Calculated properties

r2SCAN+rVV10 predicts that a BaSrTi₂O₆(110) (I4mm) [perovskite (100)]/ZnGeAs₂(100) (I4̄2d) stack has a W_sep of 1.20 J/m2, a smallest cross-interface atomic separation of 1.79 Å and a dipole-induced potential shift at the interface of 0.03 eV.
DFT-r2SCAN gives Na₃Bi₂SbS₆ (C2/m, #12) an E_f of -0.83 eV per atom.
r2SCAN with HSE06 band edges predicts that the O_Cl defect in Pb₂NbO₂(SeO₃)₂Cl (P2₁, #4) (remark: further charges may be stable) has an unpaired electron number in the q = +1 state of 0.00, an unpaired electron number in the q = 0 state of 1 and an unpaired electron number in the q = -1 state of 0.00.
DFT (LDA) gives Co₂Ga₃ (I4/mmm, #139) a volume per atom of 13.2 Å³/atom.